compound, symmetry, theory, result
CdIr2Se4, C2/m, DFT-r2SCAN, unit cell volume 304.5 Å³; number of atoms in the cell 14; volume per atom 21.75 Å³
Br2N3Rb3, C2/m, DFT-r2SCAN, unit cell volume 508.2 Å³; number of formula units Z 2; volume per atom 31.76 Å³